Ca2Zn7In (P-4m2, no. 115) was studied in DFT-r2SCAN, where its energy above the ground-state hull equals 48 meV atom⁻¹, its cohesion energy equals 1.96 eV per atom, its total DOS at the Fermi energy equals 0.42 per eV per atom, its band value of the electronic specific heat coefficient equals 9.8 mJ/(mol K²) and its mass per unit volume equals 5.56 g cm⁻³.
In experiments on Au2Al (phase not stated), the formation enthalpy is -25 kcal/mol (298 K). Au2Al (Pnma, no. 62) was studied in DFT-r2SCAN, where its energy above the ground-state hull equals 54 meV atom⁻¹, its cohesion energy equals 3.75 eV per atom, its total DOS at the Fermi energy equals 0.21 per eV per atom, its band value of the electronic specific heat coefficient equals 1.47 mJ/(mol K²), its mass per unit volume equals 14.01 g cm⁻³ and its ΔHf (incl. SOC) equals -0.284 eV per atom.
ZnIn6Bi (C2/m, no. 12) was studied in DFT-r2SCAN, where its energy above the ground-state hull equals 86 meV atom⁻¹, its cohesion energy equals 2.21 eV per atom, its total DOS at the Fermi energy equals 0.44 per eV per atom, its band value of the electronic specific heat coefficient equals 8.24 mJ/(mol K²), its mass per unit volume equals 7.65 g cm⁻³ and its ΔHf (incl. SOC) equals 0.058 eV per atom.
SmRh2B2C (I4/mmm) was studied in DFT-r2SCAN, where its energy above the ground-state hull equals 0.0 meV atom⁻¹, its total DOS at the Fermi energy equals 0.32 per eV per atom, its band value of the electronic specific heat coefficient equals 4.62 mJ/(mol K²) and its mass per unit volume equals 8.65 g cm⁻³.
Within DFT-r2SCAN, Ta3Nb4W (P4/mmm, no. 123) is found to have an energy above the ground-state hull of 32 meV atom⁻¹, a cohesion energy of 7.20 eV per atom, a total DOS at the Fermi energy of 1.16 per eV per atom, a band value of the electronic specific heat coefficient of 21.92 mJ/(mol K²), a mass per unit volume of 12.89 g cm⁻³ and a ΔHf (incl. SOC) of 0.002 eV per atom.
Within DFT-r2SCAN, Cu3Zn2Ga8 (P2/m) is found to have an energy above the ground-state hull of 83 meV atom⁻¹, a cohesion energy of 2.86 eV per atom, a total DOS at the Fermi energy of 0.28 per eV per atom, a band value of the electronic specific heat coefficient of 8.6 mJ/(mol K²) and a mass per unit volume of 7.00 g cm⁻³.
Within DFT-r2SCAN, Ba2Pd3In5 (Ibam, no. 72) is found to have an energy above the ground-state hull of 32 meV atom⁻¹, a cohesion energy of 3.47 eV per atom, a total DOS at the Fermi energy of 0.56 per eV per atom, a band value of the electronic specific heat coefficient of 13.2 mJ/(mol K²) and a mass per unit volume of 7.45 g cm⁻³.
Ti3RhC2 (P63/mmc, no. 194) was studied in DFT-r2SCAN, where its energy above the ground-state hull equals 50 meV atom⁻¹, its cohesion energy equals 6.68 eV per atom, its total DOS at the Fermi energy equals 0.31 per eV per atom, its band value of the electronic specific heat coefficient equals 4.32 mJ/(mol K²) and its mass per unit volume equals 6.32 g cm⁻³.
Within DFT-r2SCAN, Sr2Cu2O5 (Ima2, no. 46) is found to have an energy above the ground-state hull of 110 meV atom⁻¹, a cohesion energy of 4.55 eV per atom, a total DOS at the Fermi energy of 0.23 per eV per atom, a band value of the electronic specific heat coefficient of 4.95 mJ/(mol K²) and a mass per unit volume of 5.43 g cm⁻³.
YHg3 (P63/mmc) was studied in DFT-r2SCAN, where its energy above the ground-state hull equals 0.0 meV atom⁻¹, its cohesion energy equals 1.80 eV per atom, its total DOS at the Fermi energy equals 0.46 per eV per atom, its band value of the electronic specific heat coefficient equals 4.40 mJ/(mol K²), its mass per unit volume equals 12.27 g cm⁻³ and its ΔHf (incl. SOC) equals -0.483 eV per atom.
Within DFT-r2SCAN, La2Au7Al12 (P-3, no. 147) is found to have an energy above the ground-state hull of 61 meV atom⁻¹, a cohesion energy of 4.15 eV per atom, a total DOS at the Fermi energy of 0.33 per eV per atom, a band value of the electronic specific heat coefficient of 16.4 mJ/(mol K²), a mass per unit volume of 8.33 g cm⁻³ and a ΔHf (incl. SOC) of -0.618 eV per atom.
Within DFT-r2SCAN, La2RhGa2 (C2/m, no. 12) is found to have an energy above the ground-state hull of 63 meV atom⁻¹, a cohesion energy of 4.55 eV per atom, a total DOS at the Fermi energy of 0.79 per eV per atom, a band value of the electronic specific heat coefficient of 9.35 mJ/(mol K²) and a mass per unit volume of 7.37 g cm⁻³.